Computed values

Formula; Symmetry; Case; Functional; Remark; Result
Sn4HgSe8; R-3m; -; r²SCAN+rVV10; -; "width of the energy range where the principal components of Re ε differ in sign 0.02 eV; avg. Im ε_inter for λ from 800 to 2500 nm 5.5"
Pt3Na4O8; R-3m; -; r2SCAN; -; VB1–VB2 splitting 0.38 eV
RbLiMoO4 (rubidium lithium molybdate); Cc; -; r2SCAN; -; "second-order elastic constant C11 42.5 GPa; second-order elastic constant C12 11.5 GPa; second-order elastic constant C13 11.9 GPa; second-order elastic constant C22 38.3 GPa; second-order elastic constant C23 21.7 GPa; second-order elastic constant C33 45.2 GPa"
C22H30MnN12O8; P-1; -; r²SCAN+rVV10; -; local magnetic moment on Mn 4.23 μ_B
AcBaRb2F8; I-4m2; -; r2SCAN; -; "Curie point Tc 33 K; mean-field ordering temperature 86 K; TCW 86 K; spin wave (SW) bandwidth WSW 846 meV"
Li2Ba2SbAs; P-6m2; Sb vacancy, in the growth that favours it most; r²SCAN+rVV10 with HSE06 band edges; further charges may be stable; "defect formation energy at the valence band maximum (q = +3) -0.55 eV; defect formation energy at the valence band maximum (q = +2) -1.01 eV; defect formation energy at the valence band maximum (q = +1) -0.64 eV; defect formation energy at the valence band maximum (q = 0) 0.69 eV"
ordered Mg0.5Cd0.5S; P4/mmm; at a pressure of 6 GPa; r²SCAN0; -; calculated energy band gap 2.25 eV
C16H12N2S2; P2_1/m; -; HSE06; -; calculated energy band gap 2.46 eV
TiVAl6; P4/mmm; -; r2SCAN; -; "resistivity × MFP, worst axis 15.6 ×10⁻¹⁶ Ω m²; charge-current spin polarization Pj -25 %"
ordered Cd0.2Zn0.8Se; I-4m2; (001) face, a half layer of Zn termination above Se, Zn, Se, Zn, Se and Cd, from the bulk band edges; HSE06; -; surface ionisation energy 5.97 eV
pyrite-type platinum diarsenide; -; Ge(As) center, at the chemical potential limit most favorable to the defect; r²SCAN with HSE06 band edges; -; "defect formation energy at the valence band maximum (q = 0) 0.44 eV; defect formation energy at the valence band maximum (q = -1) 0.44 eV"
Na4Au2SbAs; Amm2; -; r2SCAN; -; "nearest-neighbour Au–As distance 2.51 Å; nearest-neighbour Au–Sb distance 2.68 Å; nearest-neighbour Na–As distance 3.05 Å; nearest-neighbour Na–Sb distance 3.09 Å"